Calculated properties

* LaNb$_6$Se$_8$ in R$\bar{3}$, No. 148: PBE cell volume V (hexagonal axes) 994.0 Å³, number of formula units Z 3
* Zr6AgGa2 in P-62m: SevenNet-0 (machine-learned potential) unit cell volume (Z = 1) 190.9 Å³
* Ru3Cu in Pmm2: PBEsol unit-cell volume 51.90 Å³, number of formula units Z 1
* Ga3Al2P4As in R3m: SevenNet-0 (machine-learned potential) volume of the conventional unit cell (hexagonal axes) 639.9 Å³, number of formula units Z 3, volume per atom 21.33 Å³
* Sn$_2$TaNbO$_7$ in Cm, No. 8: r2SCAN unit cell volume 311.0 Å³, number of formula units Z 2
* Ge$_3$S$_2$Se$_2$Te$_2$ in P3m1, No. 156: vdW-DF3-opt1 unit-cell volume 204.4 Å³, number of atoms in the cell 9, volume per atom 22.71 Å³
* CeNiIn in P-62m: r2SCAN cell volume (Z = 3) 189.8 Å³, volume per atom 21.09 Å³
* Ga3Al2PSb4 in Imm2: SevenNet-l3i5 (machine-learned potential) unit cell volume 553.1 Å³, number of atoms in the cell 20, volume per atom 27.65 Å³
* CuAg$_5$Sn$_2$ in Pm, No. 6: PET-OMat-S (machine-learned potential) volume of the conventional unit cell (Z = 1) 149.5 Å³, volume per atom 18.68 Å³
* Pb$_3$Ge$_3$S$_2$Se$_2$Te$_2$ in Cm, No. 8: HSE06 volume of the unit cell (24 atoms) 675.5 Å³, volume per atom 28.15 Å³
* SrCd$_2$F$_6$ in P$\bar{3}$1m, No. 162: vdW-DF-cx volume of the unit cell (9 atoms) 145.7 Å³
* Co8RhPt in P4/m: HSE06 conventional cell volume 128.1 Å³, number of formula units Z 1